Crystal & Symmetry & lab value & Functional & n$_{avg}$ (long-wavelength limit, mean over directions) & Double refraction (n$_e$ − n$_o$) \\
\hline
trigonal CaAl$_2$Si$_2$O$_8$ & P-3, No. 147 & CaAl2Si2O8 (anorthite, P-1): refractive index = 1.59 (at 589 nm, average index), size of the birefringence = 0.013 (at 589 nm, approximate value) & DFT (PBEsol) & 1.637 & 0.008 \\